Simulation summary

- orthorhombic Cs5TcO4F2 (Amm2): r2SCAN+rVV10 shifted to the HSE06 gap refractive index na at 589 nm 1.76, nb(589 nm) 1.75, refractive index n in the crystallographic c direction at λ = 589 nm 1.76
- monoclinic CsMgAsS3 (P21/m): r2SCAN+rVV10 shifted to the HSE06 gap refractive index n in the crystallographic c direction at λ = 589 nm 2.34, index of refraction for 589 nm light polarized perpendicular to the bc-plane 2.82, nb(589 nm) 3.17
- monoclinic RuBiSb (P21/c): r2SCAN shifted to the HSE06 gap + SOC refractive index na at 589 nm 4.71, nb(589 nm) 5.20, refractive index n for 589 nm light polarised normal to (001) 5.55
- rhombohedral Bi5Al3Br12 (R-3c): r2SCAN+rVV10 shifted to the HSE06 gap real part of the refractive index at 589 nm with the electric field perpendicular to c 2.67, refractive index n in the crystallographic c direction at λ = 589 nm 3.15
- monoclinic LiCa2PuTe4 (P2/m): r2SCAN+rVV10 shifted to the HSE06 gap refractive index n at 40° from [100] (λ = 589 nm) 2.74, principal index of refraction at λ = 589 nm with vibration direction 21° from c 2.87, nb(589 nm) 2.89
- rhombohedral Cs2SrPu3O12 (R-3m): r2SCAN shifted to the HSE06 gap real part of the refractive index at 589 nm with the electric field perpendicular to c 2.31, refractive index n in the crystallographic c direction at λ = 589 nm 2.09
- triclinic Zn2MnTaO6 (P1): r2SCAN+U shifted to the HSE06 gap refractive index n at 62° from [100] (λ = 589 nm) 2.11, principal index of refraction at λ = 589 nm with vibration direction 9° from c 2.27, refractive index n at 29° from [100] (λ = 589 nm) 2.29
- monoclinic SrBiO(BO3) (C2/m): r2SCAN shifted to the HSE06 gap RI at 589 nm (almost normal to the bc plane) 1.99, principal index of refraction at λ = 589 nm with vibration direction 5° from c 2.07, nb(589 nm) 2.09
- monoclinic C12H18N2S4 (P21/c): r2SCAN+rVV10 shifted to the HSE06 gap refractive index n at 46° from [100] (λ = 589 nm) 1.68, nb(589 nm) 1.91, principal index of refraction at λ = 589 nm with vibration direction 16° from c 1.98
- C10H6CdN12 (I41/amd): r2SCAN+rVV10 shifted to the HSE06 gap real part of the refractive index at 589 nm with the electric field perpendicular to c 1.70, refractive index n in the crystallographic c direction at λ = 589 nm 2.04
- triclinic Mo2Si4O7(PO4)4 (P-1): r2SCAN+U shifted to the HSE06 gap principal index of refraction at λ = 589 nm with vibration direction 13° from c 1.63, refractive index n at 11° from [100] (λ = 589 nm) 1.67, index of refraction at 33° to the b-axis for a wavelength of 589 nm 1.78
- tetragonal Cs2IrBr2F4 (I4/mmm): r2SCAN+rVV10 shifted to the HSE06 gap real part of the refractive index at 589 nm with the electric field perpendicular to c 1.73, refractive index n in the crystallographic c direction at λ = 589 nm 2.06
- monoclinic Ba3YPtRuO9 (C2/m): r2SCAN shifted to the HSE06 gap nb(589 nm) 2.38, refractive index n at 6° from [100] (λ = 589 nm) 2.42, refractive index at 589 nm nearly normal to the ab plane 3.16
- orthorhombic Ba2PbTe3 (Immm): r2SCAN+rVV10 shifted to the HSE06 gap refractive index na at 589 nm 3.19, nb(589 nm) 4.27, refractive index n in the crystallographic c direction at λ = 589 nm 3.07
- Cs2Li2HfTe4 (C222): r2SCAN+rVV10 shifted to the HSE06 gap refractive index na at 589 nm 2.41, nb(589 nm) 2.41, refractive index n in the crystallographic c direction at λ = 589 nm 2.39
- Ba4FeGa2S6F4 (Pnma): r2SCAN shifted to the HSE06 gap refractive index na at 589 nm 2.02, nb(589 nm) 1.97, refractive index n in the crystallographic c direction at λ = 589 nm 2.04
- PmBN2 (R-3c): r2SCAN shifted to the HSE06 gap real part of the refractive index at 589 nm with the electric field perpendicular to c 2.50, refractive index n in the crystallographic c direction at λ = 589 nm 2.41
- triclinic GdPSe2S2 (P-1): r2SCAN+rVV10 shifted to the HSE06 gap principal index of refraction at λ = 589 nm with vibration direction 24° from c 2.49, index of refraction at 28° to the b-axis for a wavelength of 589 nm 2.61, refractive index n at 14° from [100] (λ = 589 nm) 2.69
- monoclinic Cd2Br3Cl (Pm): r2SCAN+rVV10 shifted to the HSE06 gap refractive index n for 589 nm light polarised normal to (001) 1.98, refractive index na at 589 nm 2.01, nb(589 nm) 2.02
- C7H5ClO2Ru (P21/c): r2SCAN+rVV10 shifted to the HSE06 gap nb(589 nm) 1.83, principal index of refraction at λ = 589 nm with vibration direction 3° from c 1.84, RI at 589 nm (almost normal to the bc plane) 2.00
- triclinic AuCm3O6 (P-1): r2SCAN shifted to the HSE06 gap refractive index n at 41° from [100] (λ = 589 nm) 2.16, principal index of refraction at λ = 589 nm with vibration direction 33° from c 2.42, index of refraction at 19° to the b-axis for a wavelength of 589 nm 2.53
- trigonal Rb3KCr2Cl9 (P-3m1): r2SCAN+U+rVV10 shifted to the HSE06 gap real part of the refractive index at 589 nm with the electric field perpendicular to c 1.49, refractive index n in the crystallographic c direction at λ = 589 nm 1.42
- Sn3O4 (P42/mbc): r2SCAN shifted to the HSE06 gap real part of the refractive index at 589 nm with the electric field perpendicular to c 2.39, refractive index n in the crystallographic c direction at λ = 589 nm 2.42
- Cr4O(PO4)2 (P21/c): r2SCAN+U shifted to the HSE06 gap RI at 589 nm (almost normal to the bc plane) 1.84, nb(589 nm) 1.85, principal index of refraction at λ = 589 nm with vibration direction 5° from c 1.87
- Cs3KAu2Sb2 (Pm): r2SCAN+rVV10 shifted to the HSE06 gap refractive index n at 24° from [100] (λ = 589 nm) 2.65, principal index of refraction at λ = 589 nm with vibration direction 44° from c 3.75, nb(589 nm) 4.08
- NaLaTiO4 (P4/nmm): r2SCAN shifted to the HSE06 gap real part of the refractive index at 589 nm with the electric field perpendicular to c 2.03, refractive index n in the crystallographic c direction at λ = 589 nm 2.08
- triclinic C12H14Br2N2O4Zn (P-1): r2SCAN+rVV10 shifted to the HSE06 gap refractive index n at 54° from [100] (λ = 589 nm) 1.77, principal index of refraction at λ = 589 nm with vibration direction 34° from c 1.81, index of refraction at 25° to the b-axis for a wavelength of 589 nm 1.88
- monoclinic Cs3Pm2BiSe6 (C2/m): r2SCAN+rVV10 shifted to the HSE06 gap refractive index n for 589 nm light polarised normal to (001) 2.53, nb(589 nm) 2.73, refractive index na at 589 nm 2.73
- RbFe(SO4)2 (C2/m): r2SCAN+U shifted to the HSE06 gap principal index of refraction at λ = 589 nm with vibration direction 8° from c 1.69, index of refraction at 12° to the b-axis for a wavelength of 589 nm 1.71, refractive index n at 18° from [100] (λ = 589 nm) 1.71
- monoclinic GeSi2As3 (C2/m): r2SCAN+rVV10 shifted to the HSE06 gap nb(589 nm) 3.79, refractive index n at 3° from [100] (λ = 589 nm) 3.89, refractive index at 589 nm nearly normal to the ab plane 3.90
- monoclinic C6H8Cl2N2Pt (P2/c): r2SCAN+rVV10 shifted to the HSE06 gap principal index of refraction at λ = 589 nm with vibration direction 11° from c 1.78, refractive index n at 15° from [100] (λ = 589 nm) 1.94, nb(589 nm) 1.94
- tetragonal RaPtCm2O5 (P4/mbm): r2SCAN shifted to the HSE06 gap real part of the refractive index at 589 nm with the electric field perpendicular to c 2.35, refractive index n in the crystallographic c direction at λ = 589 nm 2.40